According to r²SCAN, NaGeSbO5 (C2/c, #15) has a stiffness coefficient c46 of 20.5 GPa. According to r²SCAN, BaSr6Mg2 (C2/m) has a stiffness coefficient c44 of 11.8 GPa, a stiffness coefficient c55 of 6.1 GPa, a stiffness coefficient c66 of 11.0 GPa, a stiffness coefficient c15 of -2.7 GPa, a stiffness coefficient c25 of 0.7 GPa and a stiffness coefficient c35 of 2.3 GPa. According to r²SCAN, HfTiTa2B4 (Pmm2, #25) has a stiffness coefficient c11 of 511 GPa, a stiffness coefficient c12 of 143 GPa, a stiffness coefficient c13 of 142 GPa, a stiffness coefficient c22 of 469 GPa, a stiffness coefficient c23 of 130 GPa and a stiffness coefficient c33 of 433 GPa. According to r²SCAN, TiFe2Ir (F-43m, #216) has a stiffness coefficient c11 of 280 GPa, a stiffness coefficient c12 of 160 GPa and a stiffness coefficient c44 of 104 GPa. At the r2SCAN+rVV10 level, Ag2InSe3 (Cc, #9) shows a stiffness coefficient c44 of 3.8 GPa, a stiffness coefficient c55 of 8.3 GPa, a stiffness coefficient c66 of 11.0 GPa, a stiffness coefficient c15 of 5.1 GPa, a stiffness coefficient c25 of -4.7 GPa and a stiffness coefficient c35 of -1.0 GPa. According to r²SCAN, CaCu2O4 (Pmna, #53) has a stiffness coefficient c44 of 62.4 GPa, a stiffness coefficient c55 of 40.9 GPa and a stiffness coefficient c66 of 19.3 GPa. At the r²SCAN level, V2WMo (Fm-3m) shows a stiffness coefficient c11 of 397 GPa, a stiffness coefficient c12 of 173 GPa and a stiffness coefficient c44 of 42.5 GPa. At the r²SCAN level, YPtGeSi (Cmcm, #63) shows a stiffness coefficient c11 of 165 GPa, a stiffness coefficient c12 of 102 GPa, a stiffness coefficient c13 of 67.7 GPa, a stiffness coefficient c22 of 197 GPa, a stiffness coefficient c23 of 117 GPa and a stiffness coefficient c33 of 197 GPa. At the r2SCAN+rVV10 level, Ba6TeSe5 (C2/m) shows a stiffness coefficient c11 of 67.3 GPa, a stiffness coefficient c12 of 20.7 GPa, a stiffness coefficient c13 of 28.8 GPa, a stiffness coefficient c22 of 67.3 GPa, a stiffness coefficient c23 of 28.7 GPa and a stiffness coefficient c33 of 59.2 GPa. According to r2SCAN+rVV10, GaAl2SnSe6 (C2/c) has a stiffness coefficient c44 of 15.7 GPa, a stiffness coefficient c55 of 13.4 GPa, a stiffness coefficient c66 of 7.8 GPa, a stiffness coefficient c15 of -1.8 GPa, a stiffness coefficient c25 of -4.7 GPa and a stiffness coefficient c35 of -11.7 GPa. According to r²SCAN, Mn2VAl (P4/mmm) has a stiffness coefficient c11 of 251 GPa, a stiffness coefficient c12 of -7.0 GPa, a stiffness coefficient c13 of 77.4 GPa, a stiffness coefficient c33 of 175 GPa, a stiffness coefficient c44 of 121 GPa and a stiffness coefficient c66 of 52.4 GPa. At the r²SCAN level, SrMgRu2Ge2 (P4mm, #99) shows a stiffness coefficient c11 of 163 GPa, a stiffness coefficient c12 of 43.8 GPa, a stiffness coefficient c13 of 41.0 GPa, a stiffness coefficient c33 of 73.8 GPa, a stiffness coefficient c44 of 25.7 GPa and a stiffness coefficient c66 of 71.7 GPa. According to r2SCAN+U and HSE06, Na2MnGeO4 (Pc, #7) has a stiffness coefficient c44 of 32.0 GPa, a stiffness coefficient c55 of 34.3 GPa, a stiffness coefficient c66 of 21.8 GPa, a stiffness coefficient c15 of -0.2 GPa, a stiffness coefficient c25 of -0.9 GPa and a stiffness coefficient c35 of 0.4 GPa. At the r2SCAN+rVV10 and r2SCAN level, BiTeCl (P63mc) shows a stiffness coefficient c11 of 54.5 GPa, a stiffness coefficient c12 of 19.2 GPa, a stiffness coefficient c13 of 14.2 GPa, a stiffness coefficient c33 of 24.9 GPa and a stiffness coefficient c44 of 10.3 GPa. At the r2SCAN+rVV10 level, Sr4SeS3 (C2/m, #12) shows a stiffness coefficient c44 of 30.9 GPa, a stiffness coefficient c55 of 37.7 GPa, a stiffness coefficient c66 of 47.4 GPa, a stiffness coefficient c15 of -4.7 GPa, a stiffness coefficient c25 of -10.0 GPa and a stiffness coefficient c35 of 14.5 GPa. At the r²SCAN level, Al(SO4)(OH) (C2/c, #15) shows a stiffness coefficient c44 of 45.0 GPa, a stiffness coefficient c55 of 89.0 GPa, a stiffness coefficient c66 of 51.8 GPa, a stiffness coefficient c15 of 17.3 GPa, a stiffness coefficient c25 of -12.5 GPa and a stiffness coefficient c35 of -22.3 GPa. At the r²SCAN level, Ti4Ta2Mo (P-1, #2) shows a stiffness coefficient c45 of 3.6 GPa, a stiffness coefficient c46 of -5.0 GPa and a stiffness coefficient c56 of 8.8 GPa. According to r²SCAN, Mg2Rh5GaSi2 (P4/mbm) has a stiffness coefficient c11 of 243 GPa, a stiffness coefficient c12 of 113 GPa, a stiffness coefficient c13 of 157 GPa, a stiffness coefficient c33 of 221 GPa, a stiffness coefficient c44 of 79.8 GPa and a stiffness coefficient c66 of 87.9 GPa. According to r2SCAN+U, CrGeIrO6 (P42nm, #102) has a stiffness coefficient c11 of 321 GPa, a stiffness coefficient c12 of 223 GPa, a stiffness coefficient c13 of 165 GPa, a stiffness coefficient c33 of 533 GPa, a stiffness coefficient c44 of 139 GPa and a stiffness coefficient c66 of 237 GPa. According to r²SCAN, TaBe12 (I4/mmm, #139) has a stiffness coefficient c11 of 395 GPa, a stiffness coefficient c12 of -13.4 GPa, a stiffness coefficient c13 of 60.4 GPa, a stiffness coefficient c33 of 264 GPa, a stiffness coefficient c44 of 162 GPa and a stiffness coefficient c66 of 136 GPa. At the r2SCAN+rVV10 level, Ca8SnBi5 (I-4, #82) shows a stiffness coefficient c11 of 74.6 GPa, a stiffness coefficient c12 of 16.5 GPa, a stiffness coefficient c13 of 18.2 GPa, a stiffness coefficient c33 of 79.4 GPa, a stiffness coefficient c44 of 17.4 GPa and a stiffness coefficient c66 of 14.8 GPa. At the r²SCAN level, dinickel germanide (Ni2Ge) (Pnma, #62) shows a stiffness coefficient c44 of 39.9 GPa, a stiffness coefficient c55 of 43.6 GPa and a stiffness coefficient c66 of 44.0 GPa. At the r2SCAN+rVV10 level, Sr5Pd2Bi5 (C2/m, #12) shows a stiffness coefficient c46 of -1.1 GPa. At the r2SCAN+rVV10 and r2SCAN level, Cu6TaNbTe8 (P-4m2, #115) shows a stiffness coefficient c11 of 71.8 GPa, a stiffness coefficient c12 of 21.0 GPa, a stiffness coefficient c13 of 22.0 GPa, a stiffness coefficient c33 of 71.0 GPa, a stiffness coefficient c44 of 25.4 GPa and a stiffness coefficient c66 of 24.5 GPa.